Computed values

formula & space group & functional & result \\
\hline
YZrSb (yttrium zirconium antimonide) & P4/nmm & PET-MAD-S 1.6 (machine-learned potential) & unit cell volume (6 atoms) 153.7 Å³ \\
zinc blende germanium carbide & F-43m & DFT (LDA) & unit cell volume 91.48 Å³; number of formula units Z 4 \\
intermetallic Ni3Co2Cu & P-3m1 & PET-OMat-S (machine-learned potential) & unit cell volume 66.42 Å³; number of formula units Z 1; volume per atom 11.07 Å³ \\
CoGeMo2Se6 & P1 & r2SCAN+rVV10 & unit cell volume 1288 Å³; number of formula units Z 6; volume per atom 21.47 Å³ \\
indium(II) sulfide (InS) & Fm-3m & DFT (LDA) & unit cell volume (8 atoms) 170.6 Å³; volume per atom 21.33 Å³ \\
caesium hexafluorogermanate (Cs2GeF6) & P42/mnm & r2SCAN+rVV10 & unit cell volume 464.9 Å³; number of atoms in the cell 18 \\
La2WC3 (lanthanum tungsten carbide) & Cmce & DFT (r2SCAN) & unit cell volume (48 atoms) 877.4 Å³; volume per atom 18.28 Å³ \\
Mo3TiC4 (molybdenum titanium carbide) & Cmmm & DFT (r2SCAN) & unit cell volume (Z = 2) 164.0 Å³ \\